Computed values

crystal & symmetry & system & expt. & functional & result \\
\hline
ordered GaI$_{0.5}$Br$_{0.5}$ & Amm2, #38 & - & - & r2SCAN+D4 & density ρ 4.86 g/cm³; E$_{hull}$ (compound itself excluded from the hull) 121 meV atom⁻¹ \\
BCoMg & P4/nmm, #129 & - & - & r2SCAN+rVV10 & density ρ 4.55 g/cm³; cohesive energy E$_{c}$ 4.52 eV atom⁻¹; total density of states (TDOS) at E$_{F}$ 0.208 per eV per atom \\
CaIrO3-type Al2O3 & Cmcm & - & Al2O3 (corundum, R-3c): cohesive energy 731 kcal/mol; Al2O3 (phase not stated): density 3.97 g/cm³ (298 K, fibers) & r²SCAN & density ρ 4.14 g/cm³; E$_{hull}$ (compound itself excluded from the hull) 293 meV atom⁻¹; cohesive energy E$_{c}$ 6.16 eV atom⁻¹ \\
AsPtSb & P2$_{1}$3, #198 & - & - & r²SCAN & density ρ 10.61 g/cm³; cohesive energy E$_{c}$ 4.24 eV atom⁻¹ \\
Lu$_{2}$Se$_{3}$ & Fddd, #70 & - & - & r2SCAN+rVV10 & density ρ 7.35 g/cm³; E$_{hull}$ (compound itself excluded from the hull) -129 meV atom⁻¹; cohesive energy E$_{c}$ 5.55 eV atom⁻¹ \\
LiO$_{4}$RhTi & Imma, #74 & - & LiO4RhTi (spinel, Fd-3m): density 4.94 g/cm³ (X-ray) & LDA & density ρ 5.25 g/cm³ \\
Cl$_{6}$HfSn & P312, #149 & - & - & r2SCAN+rVV10 & density ρ 3.57 g/cm³; E$_{hull}$ (compound itself excluded from the hull) 12 meV atom⁻¹; cohesive energy E$_{c}$ 4.05 eV atom⁻¹ \\
MgO$_{6}$P$_{2}$ & C2/c, #15 & - & MgO6P2 (amorphous): density 2.43 g/cm³ (melt-quenched glass) & r2SCAN+rVV10 & density ρ 2.91 g/cm³; E$_{hull}$ (compound itself excluded from the hull) 6 meV atom⁻¹; cohesive energy E$_{c}$ 5.52 eV atom⁻¹ \\
rock-salt LaP & Fm-3m & - & density 5.22 g/cm³, cohesive energy 1050 kJ/mol, or 5.441 eV per atom (heats of formation) & r2SCAN+rVV10 & density ρ 5.09 g/cm³; E$_{hull}$ (compound itself excluded from the hull) -237 meV atom⁻¹; cohesive energy E$_{c}$ 5.71 eV atom⁻¹; total density of states (TDOS) at E$_{F}$ 0.02 per eV per atom \\
Cu$_{2}$Ga$_{2}$S$_{5}$Zn & C222$_{1}$, #20 & no spin & - & r²SCAN & density ρ 4.35 g/cm³; cohesive energy E$_{c}$ 3.74 eV atom⁻¹ \\
BiKPd & Cmcm, #63 & - & - & r2SCAN+rVV10 & density ρ 7.16 g/cm³; E$_{hull}$ (compound itself excluded from the hull) -20 meV atom⁻¹; cohesive energy E$_{c}$ 3.06 eV atom⁻¹; total density of states (TDOS) at E$_{F}$ 0.04 per eV per atom \\
CaSr$_{2}$ & Pnma, #62 & - & - & HSE & density ρ 2.31 g/cm³; E$_{hull}$ (compound itself excluded from the hull) 9 meV atom⁻¹ \\
GeTeTh & P4/nmm, #129 & - & GeTeTh (tetragonal): density 8.97 g/cm³ (powder, X-ray density) & r²SCAN & density ρ 8.67 g/cm³; cohesive energy E$_{c}$ 5.13 eV atom⁻¹; total density of states (TDOS) at E$_{F}$ 0.21 per eV per atom \\
LiMgIrO4 & Imma & - & - & r²SCAN & density ρ 6.22 g/cm³; E$_{hull}$ (compound itself excluded from the hull) 22 meV atom⁻¹; cohesive energy E$_{c}$ 4.86 eV atom⁻¹ \\
B$_{4}$CoFe$_{2}$Mn & Pm, #6 & 2 + 2 superlattice & - & GGA-PBE & density ρ 6.962 g/cm³; average nearest-neighbor distance 1.963 Å; lattice constant a 5.379 Å; b lattice parameter 2.975 Å; c-axis length 8.012 Å; lattice angle β of the conventional cell 90.23 deg \\
SSiTh & I4/mmm, #139 & - & SSiTh (tetragonal, P4/nmm): density 7.42 g/cm³ (powder, calculated from X-ray cell) & r2SCAN+rVV10 & density ρ 7.44 g/cm³; cohesive energy E$_{c}$ 6.27 eV atom⁻¹; total density of states (TDOS) at E$_{F}$ 0.16 per eV per atom \\
SmMg4Rh5 & P4/mmm & - & - & r²SCAN & density ρ 7.92 g/cm³; E$_{hull}$ (compound itself excluded from the hull) 36 meV atom⁻¹; total density of states (TDOS) at E$_{F}$ 0.42 per eV per atom \\
F$_{2}$LuORb & P4/mmm, #123 & - & - & r2SCAN+rVV10 & density ρ 6.33 g/cm³; E$_{hull}$ (compound itself excluded from the hull) 134 meV atom⁻¹; cohesive energy E$_{c}$ 5.54 eV atom⁻¹ \\
O$_{6}$Sr$_{2}$UY & P2$_{1}$/c, #14 & - & - & r2SCAN+U & density ρ 6.47 g/cm³; E$_{hull}$ (compound itself excluded from the hull) -29 meV atom⁻¹ \\
ReTi$_{3}$ & Fm$\bar{3}$m, #225 & - & - & r²SCAN & density ρ 8.57 g/cm³; cohesive energy E$_{c}$ 5.63 eV atom⁻¹; total density of states (TDOS) at E$_{F}$ 1.07 per eV per atom \\
Ba$_{2}$NbRhSe$_{6}$ & P$\bar{3}$m1, #164 & - & - & r2SCAN+rVV10 & density ρ 6.08 g/cm³; cohesive energy E$_{c}$ 4.73 eV atom⁻¹ \\
B$_{4}$MoOs & P$\bar{6}$m2, #187 & - & - & r²SCAN & density ρ 9.90 g/cm³; E$_{hull}$ (compound itself excluded from the hull) 30 meV atom⁻¹; cohesive energy E$_{c}$ 6.73 eV atom⁻¹; total density of states (TDOS) at E$_{F}$ 0.28 per eV per atom \\
Fe$_{5}$Mn$_{3}$Ti$_{4}$ & P$\bar{3}$m1, #164 & - & - & r²SCAN & density ρ 6.60 g/cm³; cohesive energy E$_{c}$ 4.40 eV atom⁻¹; total density of states (TDOS) at E$_{F}$ 0.54 per eV per atom \\
Ga$_{2}$In$_{2}$O$_{7}$Zn & P$\bar{6}$m2, #187 & - & - & r²SCAN & density ρ 6.53 g/cm³; cohesive energy E$_{c}$ 4.57 eV atom⁻¹ \\
MgSb$_{5}$Zr$_{3}$ & P6$_{3}$/mcm, #193 & - & - & r²SCAN & density ρ 7.18 g/cm³; E$_{hull}$ (compound itself excluded from the hull) 234 meV atom⁻¹; cohesive energy E$_{c}$ 3.95 eV atom⁻¹; total density of states (TDOS) at E$_{F}$ 0.61 per eV per atom \\
FeI$_{4}$K & P4/nbm, #125 & - & - & r2SCAN+rVV10 & density ρ 4.02 g/cm³; E$_{hull}$ (compound itself excluded from the hull) 18 meV atom⁻¹; cohesive energy E$_{c}$ 2.72 eV atom⁻¹ \\
BrClI$_{3}$Rb$_{5}$ & R3m, #160 & - & - & r2SCAN+rVV10 & density ρ 3.50 g/cm³; E$_{hull}$ (compound itself excluded from the hull) 10 meV atom⁻¹; cohesive energy E$_{c}$ 3.00 eV atom⁻¹ \\
AlLaO$_{4}$Sr & I4mm, #107 & - & AlLaO4Sr (tetragonal, I4/mmm): density 5.93 g/cm³ & r2SCAN+U & density ρ 5.94 g/cm³; E$_{hull}$ (compound itself excluded from the hull) -10 meV atom⁻¹ \\
CsK2P & Fm-3m & - & - & r²SCAN & density ρ 2.994 g/cm³; average nearest-neighbor distance 3.520 Å; lattice constant a 8.129 Å; average distance from the P site to its 8 nearest neighbors 3.520 Å \\
AgTeTl & Pnma, #62 & - & - & r²SCAN & density ρ 8.54 g/cm³; E$_{hull}$ (compound itself excluded from the hull) -12 meV atom⁻¹; cohesive energy E$_{c}$ 2.67 eV atom⁻¹ \\
LuSi & Cmcm, #63 & - & density 8.461 g/cm³ (X-ray) & r²SCAN & density ρ 8.50 g/cm³; E$_{hull}$ (compound itself excluded from the hull) -80 meV atom⁻¹; cohesive energy E$_{c}$ 5.35 eV atom⁻¹; total density of states (TDOS) at E$_{F}$ 0.42 per eV per atom \\
NaS$_{2}$Sc & R$\bar{3}$m, #166 & - & - & r²SCAN & density ρ 2.73 g/cm³; E$_{hull}$ (compound itself excluded from the hull) -168 meV atom⁻¹; cohesive energy E$_{c}$ 4.77 eV atom⁻¹ \\